Simulation summary

According to PBEsol+DMFT, NaAgLiRhH6 (P3m1) has a largest long-lived d-shell local moment in the paramagnetic state of 0.000 μ_B and a max. instantaneous d moment of 1.054 μ_B.
According to r²SCAN, Hf3C (Immm, No. 71) has a density of states within about 0.4 eV of the Fermi energy of 0.693 states/eV per atom and a highest Γ-point phonon frequency of the simulation cell of 601.1 cm⁻¹.